Calculated properties

Within MACE-MPA-0 (machine-learned potential), the Ta-Ir-Al compound TaIr2Al (P4/mmm, tetragonal) is found to have an energy of formation of -0.8 eV/atom.
La3Si2As2 (R-3m, rhombohedral) was studied in r²SCAN+rVV10, where its energy of formation equals -1.3 eV/atom.
BaSrZnWO6 (F-43m, cubic) was studied in r2SCAN, where its energy of formation equals -2.7 eV/atom.
Within r²SCAN0, the rubidium sodium zirconium fluoride RbNaZrF6 (Pnma, orthorhombic) is found to have an energy of formation of -3.7 eV/atom.